DFT results

According to r2SCAN+rVV10, Ba4Au2BiSb (No. 123) has a unit cell volume (8 atoms) of 279.7 Å³ and a volume per atom of 34.96 Å³.
According to r²SCAN, FeTi2Ga2 (No. 127) (remark: doubtful) has a unit cell volume of 152.6 Å³, a number of atoms in the cell of 10 and a volume per atom of 15.26 Å³.
According to PBEsol, MgSc2GeO6 (P21/c) has a unit cell volume of 199.1 Å³ and a number of formula units Z of 2.
At the r²SCAN level, Ti4Sb2N (No. 139) shows a unit cell volume of 242.5 Å³ and a number of formula units Z of 2.
According to HSEsol+SOC, InGa2BAs2P2 (Cm) has a unit cell volume (Z = 2) of 318.2 Å³.
According to GFN1-xTB (tight binding), MoNbS4 (Pmma) has a unit cell volume of 203.2 Å³, a number of formula units Z of 2 and a volume per atom of 16.94 Å³.
According to r2SCAN+U, copper gallium oxide (CuGaO2) (No. 187) has a unit cell volume of 41.48 Å³ and a number of atoms in the cell of 4.
At the PET-OMAD-S (machine-learned potential) level, SrZn5 (No. 191) shows a unit cell volume (Z = 1) of 106.6 Å³ and a volume per atom of 17.77 Å³.
According to PBEsol, Zr3ScN4 (No. 221) has a unit cell volume (8 atoms) of 93.14 Å³.
According to PBE, Al4SbAs3 (No. 215) has a unit cell volume of 201.8 Å³ and a number of formula units Z of 1.
At the PBE level, H3B7O9 (No. 146) shows a unit cell volume (hexagonal axes) of 1518 Å³, a number of atoms in the cell of 57 and a volume per atom of 26.64 Å³.
According to PBEsol, LiAuSb (No. 129) has a unit cell volume of 131.3 Å³, a number of formula units Z of 2 and a volume per atom of 21.88 Å³.
At the r2SCAN+rVV10 level, SiO (Pmna) shows a unit cell volume of 254.1 Å³ and a number of formula units Z of 8.
According to r2SCAN+D4, fcc cesium has a unit cell volume of 492.3 Å³, a number of atoms in the cell of 4 and a volume per atom of 123.1 Å³.
According to r2SCAN+U, Mn2TiRuO6 (No. 146) has a unit cell volume (hexagonal axes, Z = 3) of 321.6 Å³.
According to r2SCAN+rVV10, cubic sodium selenoantimonate has a unit cell volume (16 atoms) of 409.4 Å³ and a volume per atom of 25.59 Å³.
According to PET-MAD-S 1.6 (machine-learned potential), Rh3Sn (Fmmm) has a unit cell volume of 239.7 Å³ and a number of formula units Z of 4.
According to r²SCAN, chalcopyrite zinc silicon arsenide has a unit cell volume of 343.4 Å³ and a number of atoms in the cell of 16.
At the PBEsol level, antiferrodistortive strontium titanate shows a unit cell volume (20 atoms) of 238.5 Å³ and a volume per atom of 11.93 Å³.
At the PBE level, GaAl4As5 (No. 44) shows a unit cell volume (20 atoms) of 473.4 Å³.
According to LDA, GaSc3O6 (No. 146) has a unit cell volume (hexagonal axes) of 324.4 Å³, a number of formula units Z of 3 and a volume per atom of 10.81 Å³.
According to LAK, hexagonal tungsten carbide has a unit cell volume (2 atoms) of 21.14 Å³.
At the LDA level, Mg2Pd (No. 62) shows a unit cell volume of 200.0 Å³, a number of formula units Z of 4 and a volume per atom of 16.67 Å³.
According to SevenNet-l3i5 (machine-learned potential), CoPt2Si6 (Immm) has a unit cell volume (18 atoms) of 266.9 Å³.
According to MACE-MPA-0 (machine-learned potential), Ge4MgSSe4 (No. 160) has a unit cell volume (hexagonal axes, 30 atoms) of 671.2 Å³ and a volume per atom of 22.37 Å³.
At the SG4 level, Sn7C (No. 38) shows a unit cell volume (Z = 2) of 465.2 Å³ and a volume per atom of 29.07 Å³.
According to r2SCAN+U, tricalcium tungstate (Ca3WO6) (No. 146) has a unit cell volume (hexagonal axes, 30 atoms) of 399.9 Å³ and a volume per atom of 13.33 Å³.
According to r²SCAN, LiLa3Mg2Ag3As6 (No. 8) has a unit cell volume (Z = 2) of 707.4 Å³.
According to r2SCAN-L, Ag2Ga2TeSe3 (No. 5) has a unit cell volume of 425.6 Å³ and a number of atoms in the cell of 16.
At the r²SCAN level, TiCrC (No. 160) shows a unit cell volume (hexagonal axes, 9 atoms) of 101.5 Å³.
At the PBE+D3(BJ) level, Al4SeS3 (No. 156) shows a unit cell volume of 177.8 Å³ and a number of atoms in the cell of 8.
According to r2SCAN+rVV10, Rb2SnSb2 (Ibam) has a unit cell volume of 851.4 Å³, a number of atoms in the cell of 20 and a volume per atom of 42.57 Å³.